[r2SCAN+rVV10] Y8PtS3 [P63mc]: energy above hull (E_hull) = 99 meV atom⁻¹, cohesive energy = 5.48 eV/atom, DOS at the Fermi level = 0.61 per eV per atom, unrenormalized Sommerfeld coefficient γ0 = 17.2 mJ/(mol K²), density ρ = 5.14 g cm⁻³, DFT+SOC formation energy = -1.306 eV/atom
[r2SCAN] tetragonal Al4CON2 [#121]: phonon entropy Sph(50 K) = 1.6 J/(mol K), phonon entropy Sph(100 K) = 9.6 J/(mol K), phonon entropy Sph(200 K) = 46.4 J/(mol K), phonon entropy Sph(298 K) = 88.0 J/(mol K), phonon entropy Sph(600 K) = 195.2 J/(mol K), phonon entropy Sph(1000 K) = 288.8 J/(mol K)